Calculations on germanium(IV) oxide (GeO2) (space group #141) with r²SCAN yield a relative energy (rutile phase = 0) of 83.06 meV per atom.